Simulation summary

formula, symmetry, system, method, remark, result
PrBi₂O₄Cl, P4/mmm, -, r²SCAN + SOC, -, "Seebeck coefficient S (undoped, DOS scattering, 900 K) -859 uV/K"
BaRuO₄, P2₁/c, -, r2SCAN meta-GGA, -, magnetization M 0.00 μB per atom
TiPoO₄, Cmc2₁, -, r²SCANh, -, formation enthalpy -2.17 eV/atom
SrAu4Sb, F-43m, "neutral Au-on-Sb antisite, 24-atom cell, from the pure elements", r²SCAN+D4, doubtful: it includes the strain energy of another functional's geometry, defect formation enthalpy ΔHf -0.23 eV